Calculated properties

crystal & symmetry & case & functional & result \\
\hline
SbGa$_3$P$_2$As$_2$ & P3m1, No. 156 & under 4 GPa & GFN1-xTB (tight binding) & lowest Γ-point phonon frequency excluding acoustic modes (imaginary reported as negative) -40.46 1/cm \\
Ti$_3$Fe$_2$Rh & P4/mmm, No. 123 & - & r²SCAN & volume magnetization μ$_{0M}$ 0.12 T; spin polarization at E$_F$ 39 % \\
HgCd$_2$SeS$_2$ & Cmc2$_1$, No. 36 & - & r2SCAN+rVV10 & mean vibrational wavenumber of the Hg sublattice 58 1/cm; mean vibrational wavenumber of the Cd sublattice 99 1/cm; mean vibrational wavenumber of the Se sublattice 148 1/cm; mean vibrational wavenumber of the S sublattice 247 1/cm \\
Ca$_2$Mo$_3$O$_8$ & P$\bar{1}$, No. 2 & - & r2SCAN+U & number of electrons in occupied 4d states per Mo atom 3.8; normalized first moment of the occupied Mo 4d projected density of states about the VBM -3.85 eV; number of electrons in occupied 2p states per O atom 5.0; normalized first moment of the occupied O 2p projected density of states about the VBM -3.87 eV \\